Calculations on Au3Bi (R-3m) with r²SCAN yield a reflectance (450 nm) of 56 %, a reflectance (550 nm) of 60 %, a reflectance (633 nm) of 63 % and a reflectance (650 nm) of 62 %.
With r²SCAN, we obtain for Pt3Sc2Zr (Cmmm, No. 65) a volume of 18 Å³/atom.
With r²SCAN, we obtain for OSn2Zr6 (P4/mnc, No. 128) an elastic constant (C11) of 226 GPa, an elastic constant (C12) of 53.7 GPa, an elastic constant (C13) of 94.8 GPa, an elastic constant (C33) of 173 GPa, an elastic constant (C44) of 44.8 GPa and an elastic constant (C66) of 1.7 GPa.
Calculations on GaPd2Te3 (P-3m1, No. 164) with r2SCAN+rVV10 yield a formation energy of -0.3 eV/atom.
With r²SCAN, we obtain for Al3Cu2IrY3 (P-62m, No. 189) a volume of 19 Å³/atom.
With r²SCAN, we obtain for Gd2InO7Sb (Imma, No. 74) a largest atomic moment of 6.87 μB, a magnetisation of 0.00 T and a lead of parallel spins over the best other order of -2 meV per magnetic atom.
With SevenNet-l3i5+D3(BJ) (machine-learned potential), we obtain for GaO2SY (P4mm, No. 99) (remark: without LO-TO splitting) a highest zone-center phonon frequency of 533 cm-1.
Calculations on AgGa (Pnma, No. 62) with r²SCAN yield a mean Bader charge (Ag) of -0.21 e and a mean Bader charge (Ga) of 0.21 e.
Calculations on Au4GeSr5 (P4/mmm, No. 123) with r²SCAN yield a field gradient Vzz (Ge) of -9.57 ×10²¹ V/m², a field gradient's asymmetry (Ge) of 0.00, a quadrupole coupling size (Ge) of 45.4 MHz and a highest NQR line (Ge) of 7.56 MHz.
Calculations on CaNiO6Ti2 (C2/c, No. 15) with r2SCAN+U yield a quadrupole coupling size (Ni) of 8.69 MHz, a highest NQR line (Ni) of 4.43 MHz, a field gradient Vzz (Ti) of -6.01 ×10²¹ V/m², a field gradient's asymmetry (Ti) of 0.41, a quadrupole coupling size (Ti) of 35.9 MHz and a highest NQR line (Ti) of 7.56 MHz.
With r2SCAN+SOC, we obtain for Co2FeMn (P4/mmm, No. 123) an orbital moments (spins along c, Co) of 0.050 μB and an orbital moments (spins along a, Co) of 0.049 μB.
Calculations on AgAuSe6Sr2Y2 (Amm2, No. 38) with r2SCAN0 yield a computed band gap of 3.1 eV.
With r²SCAN, we obtain for ilmenite-type BiNaO3 (at a temperature of 300 K) a frequency below which heat is carried in 100 nm grains (50%) of 61 cm-1 and a frequency below which heat is carried in 100 nm grains (90%) of 180 cm-1.
Calculations on p-type conduction in InS6Sc3 (R3, No. 146) with r2SCAN+SOC yield a Seebeck coefficient at 600 K (doping 1e+18 per cm³) of 657 μV/K, a Seebeck coefficient at 600 K (doping 1e+19 per cm³) of 461 μV/K, a Seebeck coefficient at 600 K (doping 1e+20 per cm³) of 277 μV/K and a Seebeck coefficient at 600 K (doping 1e+21 per cm³) of 136 μV/K.
With r2SCAN+rVV10, we obtain for Cs3S3Sb (P213, No. 198) a formation energy of -1.2 eV/atom.
With r²SCAN, we obtain for BaRu2Al9 (P6/mmm) a formation energy of -0.5 eV/atom.
Calculations on Cs8O35Si6TeTi6Zr4 (P1, No. 1) with r²SCAN yield a density of 4.09 g/cm³, an energy above competing phases of 50 meV/atom and a cohesive energy of 6.13 eV/atom.
With HSE, we obtain for L12 Pt3Ti (Pm-3m, No. 221) (at 8 gigapascals) a lowest optical phonon at the zone centre (negative if imaginary) of 110.5 cm⁻¹.
Calculations on the orthorhombic Ta5B6 (111)/hexagonal LaSeF (10-10) interface with r2SCAN+rVV10 yield a shortest distance across of 1.99 Å and an interface dipole of 0.70 eV.
With r²SCAN, we obtain for Ga3Ru2Sr (Cmcm, No. 63) a quadrupole coupling size (Ru) of 113 MHz and a highest NQR line (Ru) of 33.8 MHz.
Calculations on BaLaPt (P-3m1, No. 164) with r2SCAN+rVV10 yield a mean Bader basin volume (Ba) of 52.8 Å³, a mean Bader basin volume (La) of 26.8 Å³ and a mean Bader basin volume (Pt) of 44.6 Å³.
Calculations on sulfur replacing fluorine in F4Zr (P21/c, No. 14) (Wyckoff position 4e at (0.14, 0.66, 0.52)) with HSE (remark: further charges may be stable) yield a transition level above valence band (+3/+1) of 3.21 eV, a transition level below conduction band (+3/+1) of 4.63 eV, a transition level above valence band (+1/0) of 3.79 eV, a transition level below conduction band (+1/0) of 4.05 eV, a transition level above valence band (0/-1) of 5.17 eV and a transition level below conduction band (0/-1) of 2.68 eV.
With r²SCAN, we obtain for InScTiZr (P4/nmm, No. 129) a mean spins with what they induce (Ti) of 0.90 μB.
With r2SCAN+U, we obtain for Cr7Nd8O24Sb (P-1, No. 2) (remark: 4f moments left out) a largest atomic moment of 2.42 μB, a magnetisation of 0.07 T and a lead of parallel spins over the best other order of -29.3 meV per magnetic atom.
With r²SCAN, we obtain for NiRh2Sn (I4/mmm, No. 139) a states at the Fermi level per eV per atom of its element (Rh 4d) of 0.59, a states at the Fermi level per eV per atom of its element (Ni 3d) of 1.15, a states at the Fermi level per eV per atom of its element (Sn 5s) of 0.028 and a states at the Fermi level per eV per atom of its element (Sn 5p) of 0.17.
With r²SCAN, we obtain for Nb6PdRh (I4/mmm, No. 139) (remark: metallic, and in good metals electrons carry most of the heat) a bulk over shear modulus of 4.80, a longitudinal sound speed of 5.16 km/s, a transverse sound speed of 2.08 km/s, a mean sound speed of 2.36 km/s, a Debye temperature of 273 K and a minimum lattice thermal conductivity of 0.78 W/(m K).
Calculations on AlAu2La8 (Imm2, No. 44) with r²SCAN yield a states at Fermi level with spin-orbit coupling of 0.98 per eV per atom.
In the lab, Se2Zr (phase not stated) shows a band gap of 1.2 eV (single crystal, 298 K, indirect, E perpendicular to c, optical transmission). Calculations on Se2Zr (R-3m, No. 166) with r²SCAN yield a r2SCAN gap without the coupling of 0.57 eV.
Calculations on ordered Mg0.5Zn0.5La (Fm-3m, No. 225) with HSE yield a bulk modulus of 39 GPa.
With r²SCAN, we obtain for marcasite-type FeP2 (Pnnm) an isochoric specific heat at 298 K of 0.506 J/(g K).
With r²SCAN, we obtain for CaGa4NiPd2 (R-3m, No. 166) a states at the Fermi level of 0.33 per eV per atom.
Calculations on FeLa2MgO6 (R-3, No. 148) with r²SCAN (remark: doubtful) yield a lowest optical phonon at the zone centre (negative if imaginary) of -341.0 cm⁻¹.